According to HSE06, Ir2S3 (iridium(III) sulfide) (space group R-3c) has an electronic permittivity of 13.3, a refractive index of 3.64, a birefringence of 0.082, a reflectance below the gap of 0.324 and an electronic polarisability of 15.7 Å³ per formula unit. At the HSE06 level, La3AlSe6 (space group Cmc21) shows an electronic permittivity of 6.04, a refractive index of 2.46, a birefringence of 0.048, a reflectance below the gap of 0.178 and an electronic polarisability of 43.7 Å³ per formula unit. According to r2SCAN, O6 Rh1 Te1 Y1 (space group P-31c) has an electronic permittivity of 4.66, an ionic permittivity of 7.51, a refractive index of 2.16, a birefringence of 0.303, a reflectance below the gap of 0.135 and an electronic polarisability of 14.8 Å³ per formula unit. According to r2SCAN, GaP3O9 (gallium metaphosphate) (space group P2_1/c) has an electronic permittivity of 2.28, an ionic permittivity of 2.35, a refractive index of 1.51, a birefringence of 0.014, a reflectance below the gap of 0.041 and an electronic polarisability of 13.5 Å³ per formula unit. According to HSE06, BaSi4O9 (space group P-6c2) has an electronic permittivity of 2.70, a refractive index of 1.64, a birefringence of 0.023, a reflectance below the gap of 0.059 and an electronic polarisability of 14.8 Å³ per formula unit. According to r2SCAN, Br2 Li5 N1 (space group Immm) has an electronic permittivity of 3.45, an ionic permittivity of 4.21, a refractive index of 1.86, a birefringence of 0.028, a reflectance below the gap of 0.090 and an electronic polarisability of 14.7 Å³ per formula unit. At the HSE06 level, Cr1 N1 O1 (space group C2/m) shows an electronic permittivity of 12.3, a refractive index of 3.51, a birefringence of 0.517, a reflectance below the gap of 0.310 and an electronic polarisability of 4.75 Å³ per formula unit. At the HSE06 level, Ag1 O5 Se1 V1 (space group Pbcm) shows an electronic permittivity of 4.51, a refractive index of 2.12, a birefringence of 0.438, a reflectance below the gap of 0.130 and an electronic polarisability of 14.1 Å³ per formula unit. At the r2SCAN+U and HSE06 level, Ni1 O16 P4 Sn3 (space group Pm) (remark: has imaginary modes) shows an electronic permittivity of 3.19, a refractive index of 1.78, a birefringence of 0.045, a reflectance below the gap of 0.079, an electronic polarisability of 30.3 Å³ per formula unit and a highest polar longitudinal frequency of 1280 cm-1. According to r2SCAN, Ba1 N1 Nb1 O2 (space group P4mm) has an electronic permittivity of 5.36, an ionic permittivity of 30.4, a refractive index of 2.31, a birefringence of 0.039, a reflectance below the gap of 0.157 and an electronic polarisability of 10.4 Å³ per formula unit. According to HSE06, Ba2 Ga1 S5 Y1 (space group Cmc2_1) has an electronic permittivity of 4.93, a refractive index of 2.22, a birefringence of 0.095, a reflectance below the gap of 0.144 and an electronic polarisability of 31.7 Å³ per formula unit. At the r2SCAN and r2SCAN+rVV10 level, Mg2 Se1 Te1 (space group Cm) shows an electronic permittivity of 4.67, an ionic permittivity of 2.38, a refractive index of 2.16, a birefringence of 0.003, a reflectance below the gap of 0.135 and an electronic polarisability of 15.5 Å³ per formula unit. At the r2SCAN level, Al1 Cu1 Hg2 S4 (space group I-4) shows an electronic permittivity of 8.45, an ionic permittivity of 7.91, a refractive index of 2.91, a birefringence of 0.125, a reflectance below the gap of 0.238 and an electronic polarisability of 29.7 Å³ per formula unit. According to HSE06, F1 O3 Sc1 Te1 (space group Pnna) has an electronic permittivity of 3.43, a refractive index of 1.85, a birefringence of 0.051, a reflectance below the gap of 0.089 and an electronic polarisability of 9.49 Å³ per formula unit. According to r2SCAN+U and HSE06, Mg2 Mn1 O6 Ta1 (space group P1) has an electronic permittivity of 4.29, an ionic permittivity of 14.1, a refractive index of 2.07, a birefringence of 0.132, a reflectance below the gap of 0.122 and an electronic polarisability of 13.3 Å³ per formula unit. At the HSE06 level, Cl11 Cs1 Hg5 (space group C2/m) shows an electronic permittivity of 3.33, a refractive index of 1.82, a birefringence of 0.169, a reflectance below the gap of 0.085 and an electronic polarisability of 49.1 Å³ per formula unit. According to r2SCAN, 4H-zinc sulfide has an electronic permittivity of 5.41, an ionic permittivity of 3.06, a refractive index of 2.33, a birefringence of 0.012, a reflectance below the gap of 0.159 and an electronic polarisability of 5.56 Å³ per formula unit. In the lab, ZnS (phase not stated) shows an electronic permittivity of 5.13 and a refractive index of 2.37 (mean index). In the lab, ZnS (wurtzite, P63mc) shows a size of the birefringence of 0.004 (single crystal, at 1400 nm). According to HSE06, KPrS2 (space group R-3m) has an electronic permittivity of 4.41, a refractive index of 2.10, a birefringence of 0.259, a reflectance below the gap of 0.126 and an electronic polarisability of 14.2 Å³ per formula unit. At the r2SCAN+U and HSE06 level, Ag2 O8 P2 V1 (space group P2_1/c) shows an electronic permittivity of 3.34, an ionic permittivity of 5.32, a refractive index of 1.83, a birefringence of 0.057, a reflectance below the gap of 0.086 and an electronic polarisability of 17.1 Å³ per formula unit. According to HSE06, on the structure from r2SCAN+U, Cr3MoO6 (space group R3) has an electronic permittivity of 5.82. At the HSE06 level, Bi1 La1 O3 (space group Pnma) shows an electronic permittivity of 4.59, a refractive index of 2.14, a birefringence of 0.070, a reflectance below the gap of 0.132 and an electronic polarisability of 11.2 Å³ per formula unit. At the r2SCAN0 level, tetragonal barium yttrium tantalate shows an electronic permittivity of 3.88, a lowest optical vibration at Γ of 27 cm⁻¹ and a highest vibration at Γ, with the longitudinal shift of 846 cm⁻¹. According to r2SCAN, hexagonal lanthanum oxide has an electronic permittivity of 4.45, an ionic permittivity of 21.7, a refractive index of 2.11, a birefringence of 0.027, a reflectance below the gap of 0.127 and an electronic polarisability of 10.5 Å³ per formula unit. In the lab, La2O3 (P-3m1) shows an electronic permittivity of 4 (refractive index squared) and a refractive index of 2. According to r2SCAN and r2SCAN+rVV10, Ba1 S4 Sb2 (space group P2_1/c) has an electronic permittivity of 7.69, an ionic permittivity of 22.0, a refractive index of 2.77, a birefringence of 0.405, a reflectance below the gap of 0.221 and an electronic polarisability of 30.6 Å³ per formula unit. At the HSE06, on the structure from r2SCAN+U level, F5 Li1 Mn1 Na2 (space group Ima2) shows an electronic permittivity of 1.94. According to r2SCAN, La2ZnPtO6 (space group P21/c) has an electronic permittivity of 5.76, an ionic permittivity of 15.0, a refractive index of 2.40, a birefringence of 0.031, a reflectance below the gap of 0.169 and an electronic polarisability of 18.5 Å³ per formula unit. According to HSE06, Ca3UO6 (tricalcium uranate) (space group P2_1/c) has an electronic permittivity of 3.63, a refractive index of 1.91, a birefringence of 0.033, a reflectance below the gap of 0.097 and an electronic polarisability of 15.8 Å³ per formula unit. According to r2SCAN, delafossite AgInO2 (space group R-3m) has an electronic permittivity of 5.08, an ionic permittivity of 3.39, a refractive index of 2.25, a birefringence of 0.073, a reflectance below the gap of 0.149 and an electronic polarisability of 8.12 Å³ per formula unit. According to r2SCAN and r2SCAN+rVV10, defect chalcopyrite HgIn2Te4 has an electronic permittivity of 9.71, an ionic permittivity of 4.16, a refractive index of 3.12, a birefringence of 0.030, a reflectance below the gap of 0.264 and an electronic polarisability of 43.7 Å³ per formula unit. As measured, HgIn2Te4 (defect stannite, I-42m) has an electronic permittivity of 8.53 (single crystal, along c, 300 K, infrared reflectivity). According to r2SCAN, K3TaF8 (potassium octafluorotantalate) (space group P6_3mc) has an electronic permittivity of 2.13, an ionic permittivity of 3.76, a refractive index of 1.46, a birefringence of 0.004, a reflectance below the gap of 0.035 and an electronic polarisability of 12.0 Å³ per formula unit. At the HSE06 level, Ni1 O4 Pt1 Zn1 (space group Imma) shows an electronic permittivity of 4.96, a refractive index of 2.23, a birefringence of 0.304, a reflectance below the gap of 0.145 and an electronic polarisability of 10.4 Å³ per formula unit. At the HSE06 level, Ag1 F5 Se1 (space group Cc) shows an electronic permittivity of 2.52, a refractive index of 1.59, a birefringence of 0.132, a reflectance below the gap of 0.051 and an electronic polarisability of 8.08 Å³ per formula unit.